Task: estimate the LAK result for cubic perovskite SnSrO3.
Answer: volume of the unit cell 68.39 Å³ and number of formula units Z 1

Task: estimate the GFN1-xTB (tight binding) result for monoclinic Ti7ZrN8 in No. 10.
Answer: volume of the unit cell 147.4 Å³ and number of formula units Z 1

Q: What does PET-OMAD-S (machine-learned potential) give for cubic InZn2Ca in No. 225?
A: The volume of the unit cell (16 atoms) is 315.2 Å³ and the volume per atom is 19.70 Å³.

Task: estimate the r²SCAN result for monoclinic Ir8Fe3 in No. 12.
Answer: volume of the unit cell 301.6 Å³, number of atoms in the cell 22 and volume per atom 13.71 Å³